RbY(SeO₄)₂ (P-3m1, #164)
functional: r²SCAN
mean Bader charge (Rb): 0.91 e
mean Bader charge (Y): 2.38 e
mean Bader charge (Se): 3.05 e
mean Bader charge (O): -1.17 e